{"compound": "CuGaS2 (copper thiogallate)", "space_group": "Pmn21", "method": "PET-MAD-S 1.6 (machine-learned potential)", "cell volume V [Å³]": 150.7, "number of formula units Z": 2, "volume per atom [Å³]": 18.84}
{"compound": "Fe3Se4", "space_group": "Fd-3m", "method": "optPBE-vdW", "remark": "not the ground state; doubtful", "cell volume V (Z = 8) [Å³]": 1046}